DFT results

Crystal & Space group & System & Theory & Remark & Electronic heat capacity coefficient γ [mJ/(mol K²)] \\
\hline
V$_{2}$W & P-3m1, trigonal & - & PBEsol+DMFT & - & 11.925 \\
beta-dichromium nitride (Cr2N) & - & +2% [1-100] uniaxial strain & PBEsol+DMFT & - & 12.312 \\
NbIr8 & I4/mmm & (110) surface, 5.8 Å film & PBEsol+DMFT & - & 26.118 \\
V$_{3}$CrB$_{8}$ & P6/mmm, hexagonal & - & PBEsol+DMFT & - & 18.72 \\
ordered Mo$_{0.5}$W$_{0.5}$TlO$_{4}$ & Immm, orthorhombic & - & PBEsol+DMFT & - & 9.036 \\
Gd$_{2}$MnFe$_{2}$ & Immm, orthorhombic & - & PBEsol+DMFT & - & 23.765 \\
L12 Fe$_{3}$Pt & Pm-3m, cubic & - & PBEsol+DMFT & - & 79.04 \\
Fe$_{2}$AlGe & P4/mmm, tetragonal & ordered, space group P4/mmm, 67% unlike pairs & PBEsol+DMFT & - & 13.380 \\
TiVMo2N2 & Imm2 & - & PBEsol+DMFT & - & 10.116 \\
TaGa$_{2}$Co & F222, orthorhombic & - & PBEsol+DMFT & - & 9.460 \\
MnSnAl & P4$_{2}$/mmc, tetragonal & using the MnGaAl cell parameters & PBEsol+DMFT & - & 22.587 \\
CaNi2P2 & I4/mmm & - & PBEsol+DMFT & - & 5.625 \\
Mg$_{4}$CuSe$_{5}$ & Immm, orthorhombic & - & PBEsol+DMFT & - & 7.45 \\
Ti2ZnN & R-3m & +0.8% uniaxial strain along [1-100] & PBEsol+DMFT & - & 8.468 \\
Ca2ZnNi2 & Immm & - & PBEsol+DMFT & - & 7.430 \\
AuNiP & P4/nmm, tetragonal & using the RhNiP cell parameters & PBEsol+DMFT & - & 4.023 \\
Rh2AlSi2 & P-3m1 & - & PBEsol+DMFT & - & 2.635 \\
V$_{4}$CrMn & P4/mmm, tetragonal & +1.2% (100) biaxial strain & PBEsol+DMFT & - & 15.366 \\
Cr2PtPdNi2 & P4/mmm & - & PBEsol+DMFT & not the ground state & 37.296 \\
Co$_{3}$Ni$_{4}$ & I4/mmm, tetragonal & - & PBEsol+DMFT & - & 135.87 \\
Fe3CoAl4 & P4/mmm & - & PBEsol+DMFT & - & 35.928 \\
AlZr$_{3}$Ti$_{2}$ & P4/mmm, tetragonal & - & PBEsol+DMFT & - & 24.564 \\
LaFe$_{2}$SbAs & Cmcm, orthorhombic & - & PBEsol+DMFT & - & 26.045 \\
Ba$_{2}$VS$_{2}$Se$_{2}$ & I4/mmm, tetragonal & using the Ba$_{2}$TaS$_{2}$Se$_{2}$ cell parameters & PBEsol+DMFT & - & 33.460 \\
Co$_{5}$Mn$_{3}$ & Pmm2, orthorhombic & - & PBEsol+DMFT & - & 51.288 \\
Pt$_{3}$Ni$_{4}$Cu & I4/mmm, tetragonal & at a pressure of 15 GPa & PBEsol+DMFT & - & 46.224 \\
V$_{5}$Ru & Cmmm, orthorhombic & - & PBEsol+DMFT & - & 18.216 \\
ordered VSe$_{0.25}$S$_{1.75}$ & P3m1, trigonal & - & PBEsol+DMFT & - & 9.240 \\
Ti3Se & Cmcm & - & PBEsol+DMFT & - & 8.852 \\
MgZr$_{4}$Co$_{5}$ & P4/mmm, tetragonal & using the MgTi$_{4}$Co$_{5}$ cell parameters & PBEsol+DMFT & - & 27.30 \\
FeTlAl & I4mm, tetragonal & - & PBEsol+DMFT & - & 11.079 \\
SrRuPF & P4/nmm & (100) surface, 14.0 Å film & PBEsol+DMFT & - & 2.632 \\